Simulation summary

* Sc₆PtZn₅ (No. 65): DFT (r2SCAN) elastic constant (C44) 74.1 GPa, elastic constant (C55) 74.1 GPa, elastic constant (C66) 27.4 GPa
* Hf3Ni2Ru (P4/mmm): DFT (r2SCAN) electrons per atom (filled shells, Hf 5d) 3.0, band centre from the Fermi level (filled shells, Hf 5d) -2.86 eV, electrons per atom (filled shells, Ni 3d) 8.8, band centre from the Fermi level (filled shells, Ni 3d) -2.33 eV, electrons per atom (filled shells, Ru 4d) 7.4, band centre from the Fermi level (filled shells, Ru 4d) -2.95 eV